DFT results

Task: estimate the DFT (r2SCAN) result for orthorhombic Cu2BaSe2.
Answer: unit cell volume 434.0 Å³ and number of formula units Z 4